BaCu₂S₂ (Pnma), hole carriers by r²SCAN with spin–orbit coupling -> Seebeck coefficient at 600 K and a carrier concentration of 1e+18 cm⁻³ 592 μV/K, Seebeck coefficient at 600 K and a carrier concentration of 1e+19 cm⁻³ 395 μV/K, Seebeck coefficient at 600 K and a carrier concentration of 1e+20 cm⁻³ 210 μV/K, Seebeck coefficient at 600 K and a carrier concentration of 1e+21 cm⁻³ 94 μV/K
La₂Rh₃PdSi₄ (P4̄m2) by r²SCAN -> real part of the dielectric function at 633 nm -3.3, ε″(633 nm) 13